First-principles data

When trigonal V3TaS4Se4 (space group #156) is calculated with rVV10, the elastic stiffness coefficient c13 is 14.89 GPa, the elastic stiffness coefficient c33 is 46.94 GPa, the elastic stiffness coefficient c44 is 7.79 GPa, the largest atomic spin magnetic moment is 0.926 Bohr magnetons and the Poisson's ratio ν_H in the Hill approximation is 0.291.
We ran DFT (PBEsol) on RbAuF6 (space group R-3) and found that its elastic stiffness coefficient c13 is 5.89 GPa, its elastic stiffness coefficient c33 is 31.70 GPa, its elastic stiffness coefficient c44 is 4.57 GPa, its Poisson's ratio ν_H in the Hill approximation is 0.277, its longitudinal sound speed in the polycrystalline material is 2.063 km s⁻¹ and its transverse acoustic velocity v_T in polycrystalline form is 1.147 km s⁻¹.